## SnAtCl (Pnma, No. 62)
r2SCAN+rVV10 results
occupation n_5s per Sn atom: 1.9
mean energy of the filled tin 5s states measured from the valence band edge: -5.28 eV
occupation n_5p per Sn atom: 1.6
occupation n_6p per At atom: 5.1
mean energy of the filled astatine 6p states measured from the valence band edge: -1.47 eV
occupation n_3p per Cl atom: 5.4

## InAl3N4 (indium aluminum nitride) (Cm, No. 8), O_N defect, 2a position, fractional coordinates 0.42, 0, 0.73, equilibrated with the crystal's decomposition phases
r2SCAN with HSE06 band edges results
remark: further charges may be stable
ΔEf(q = +1) with the Fermi energy at the VBM: -1.65 eV

## Ba-Sr-Al compound BaSr3Al8 (P3m1, No. 156)
DFT (PBEsol) results
lowest zone-center optical phonon frequency (negative if imaginary): 86.02 cm⁻¹
ab-plane electron-phonon resistivity at 300 K: 29.04 micro-ohm cm
ρph(300 K) along c: 43.28 micro-ohm cm
e-ph coupling constant: 0.466
electron mean free path at 300 K: 5.841 nm

## Hf2CuSb3 (hafnium copper antimonide) (P-4m2, No. 115)
r2SCAN meta-GGA results
enthalpy of formation: -0.4 eV per atom

## CuVF6 (copper vanadium fluoride) (P-1, No. 2)
r2SCAN meta-GGA results
ΔE_hull: 0.0 meV per atom
energy of cohesion: 4.39 eV per atom
theoretical density: 3.91 g/cm^3

## Li-Al compound Li2Al (Cmcm, No. 63)
r2SCAN meta-GGA results
lowest zone-center optical phonon frequency (negative if imaginary): 112.5 cm⁻¹

## AsP3S6 (P-1), (010) surface, against: water
HSE06, as a correction to r2SCAN+rVV10 results
surface HSE06 ionization potential: 6.43 eV
depth of the HSE06 conduction band minimum below the vacuum level: 3.50 eV

## Ag2PbO2 (silver lead oxide) (C2/c, No. 15), p-type transport
r2SCAN+SOC results
Seebeck coefficient at 300 K and a carrier concentration of 1e+18 cm⁻³: 632 μV/K
Seebeck coefficient at 300 K and a carrier concentration of 1e+19 cm⁻³: 434 μV/K
Seebeck coefficient at 300 K and a carrier concentration of 1e+20 cm⁻³: 240 μV/K
Seebeck coefficient at 300 K and a carrier concentration of 1e+21 cm⁻³: 68 μV/K

## FeNi4Pt (C2/m)
r2SCAN meta-GGA results
magnetic polarization J: 1.06 T
electron spin polarisation at εF: -51 %

## Cu2CdSiSe4 (Pmn21)
r2SCAN+SOC results
remark: The undoped crystal's own electrons and holes change the coefficient by 10 μV/K or more up to 10¹⁸ per cm³ at 900 K, and the second set's often at heavier doping and lower temperature too. Those values hang on the gap, and on giving electrons and holes the same relaxation time. r2SCAN usually makes a gap too narrow. HSE06 gives these bands a gap of 1.53 eV
undoped Seebeck coefficient α at 600 K (scattering rate ∝ DOS): -646 μV/K
undoped Seebeck coefficient α at 900 K (scattering rate ∝ DOS): -418 μV/K

## KGaSnS4 (potassium gallium tin sulfide) (I-4, No. 82), +0.75% (001) biaxial strain
TM results
calculated bandgap energy: 2.6 eV
experimental value: unstrained KGaSnS4 (cubic, Pa-3): band gap = 2.1 eV

## wurtzite AlN (P63mc, No. 186), Y_Al-H_i pair
PBE0 results
(1+/1-) transition level above the valence band: 3.78 eV

## Sc2GeSe (Pmmm, No. 47)
DFT (PBEsol) results
atomic volume: 20 Å³ per atom

## SrHfSb (strontium hafnium antimonide) (I4/mmm, No. 139)
DFT (PBEsol) results
lowest zone-center optical phonon frequency (negative if imaginary): 78.92 cm⁻¹

## Ac2SeTeH2 (P-3m1, No. 164)
HSE06 hybrid DFT results
calculated bandgap energy: 2.9 eV

## low-temperature libethenite (Cu2(PO4)(OH))
r2SCAN+U results
antiferromagnetic ordering temperature: 18 K
mean-field ordering temperature: 54 K
θCW: -48 K
spin-wave bandwidth: 30 meV
fastest spin-wave speed: 8.5 km/s
minimum magnon velocity v_min: 2.5 km/s

## RaTcO3 (radium technetium oxide) (P63/mmc, No. 194)
r2SCAN meta-GGA results
me* (DOS): 3.3 m0
effective density of states in the conduction band at 300 K: 1.5e+20 cm^-3
gap to the next-higher conduction band in the same spin channel: 0.15 eV
hole effective mass: 4.3 m0
valence-band density-of-states effective mass: 18 m0
valence band effective density of states Nv at 300 K: 1.9e+21 cm^-3

## Ti-Pd-Au-Zn compound TiPdAuZn (F-43m, No. 216)
r2SCAN meta-GGA results
real permittivity ε′ at 633 nm: 1.7
dielectric loss factor ε″ at 633 nm wavelength: 13

## Ca4Al2(CO3)(OH)12·5H2O (P1, No. 1)
r2SCAN+rVV10 and r2SCAN results
remark: signs depend on the cell's orientation
e21 component of the piezoelectric stress tensor: -0.03 C/m²
e22 component of the piezoelectric stress tensor: -0.05 C/m²
e23 component of the piezoelectric stress tensor: -0.10 C/m²
e24 component of the piezoelectric stress tensor: -0.03 C/m²
e25 component of the piezoelectric stress tensor: 0.00 C/m²
e26 component of the piezoelectric stress tensor: -0.03 C/m²

## LaPd3Rh4O12 (lanthanum palladium rhodium oxide) (Im-3, No. 204)
r2SCAN meta-GGA results
G-modulus: 89.1 GPa
Young's modulus: 238 GPa
Poisson's ratio ν: 0.33
theoretical density: 8.13 g/cm^3
inverse volume compressibility: 238 GPa
universal elastic anisotropy index: 0.01

## Cs5ZrTiF13 (cesium zirconium titanium fluoride) (P3m1, No. 156)
r2SCAN meta-GGA results
atomic volume: 23 Å³ per atom

## Fm-3m CaO(100) on P41212 SiO2(001)
r2SCAN+rVV10 results
shortest interfacial contact distance: 1.69 angstrom
interface dipole: -3.95 eV

## Y8PdGe3Te4 (R-3m)
r2SCAN+rVV10 results
unscreened Drude plasma energy: 1.74 eV
lowest plasmon excitation energy: 14.82 eV
solar absorptivity of the opaque material: 62 %
visible light transmission (VLT) through a 10 nm film: 41 %
spectral width of the hyperbolic regime: 0.00 eV
mean imaginary part of the interband dielectric function from 800 to 2500 nm: 11

## V-Ni-Au compound V3NiAu (I4mm, No. 107)
r2SCAN meta-GGA results
occupation n_3d per V atom: 4.0
mean energy of the filled vanadium 3d states measured from the Fermi level: -1.79 eV
occupation n_3d per Ni atom: 8.8
mean energy of the filled nickel 3d states measured from the Fermi level: -2.03 eV
occupation n_5d per Au atom: 9.6
mean energy of the filled gold 5d states measured from the Fermi level: -5.31 eV

## Sr-Ag-Ga compound SrAg10Ga2 (Fmmm, No. 69)
r2SCAN meta-GGA results
worst-axis resistivity scaling figure of merit ρ0 × λ: 18.8 ×10⁻¹⁶ Ω m²

## GeIrO4 (Cmmm, No. 65)
r2SCAN meta-GGA results
solar absorptivity of the opaque material: 78 %
visible light transmission (VLT) through a 10 nm film: 90 %
mean imaginary part of the interband dielectric function from 800 to 2500 nm: 7.5

## AgInW2O8 (silver indium tungsten oxide) (P2/c, No. 13), Sn_In defect, growth conditions giving the lowest defect formation energy
r2SCAN with HSE06 band edges results
remark: further charges may be stable
ΔEf(q = +1) with the Fermi energy at the VBM: -0.97 eV

## D022 NbPd3 (I4/mmm), +5.4% shear strain between [110] and [001]
PET-MAD-S 1.6 (machine-learned potential) results
lowest zone-center optical phonon frequency (negative if imaginary): 134.0 cm⁻¹

## Mg3Pd7Si4 (magnesium palladium silicide) (C2/m, No. 12)
r2SCAN meta-GGA results
R at λ = 450 nm: 51 %
R at λ = 550 nm: 58 %
R at λ = 633 nm: 60 %
R at λ = 650 nm: 61 %

## Cs2Ge3Br8 (C2/m)
r2SCAN+rVV10 results
mean energy of the filled bromine 4p states measured from the valence band edge: -1.98 eV

## CsTiI3 (cesium titanium iodide) (C2/c, No. 15)
r2SCAN+U+rVV10 and PBEsol+U results
ν of the strongest IR band: 178 cm⁻¹
integrated intensity of the strongest infrared absorption band: 84.7 km/mol
total infrared intensity: 316 km/mol
highest polar LO phonon frequency: 213 cm⁻¹

## Mg-Ag-Zn compound MgAg4Zn2 (I4/mmm, No. 139)
r2SCAN meta-GGA results
electric field gradient (EFG) Vzz at zinc nuclei: -1.23 ×10²¹ V/m²
electric field gradient asymmetry η at the zinc nucleus: 0.00
Zn quadrupolar coupling magnitude: 3.63 MHz
highest nuclear quadrupole resonance frequency of zinc: 1.09 MHz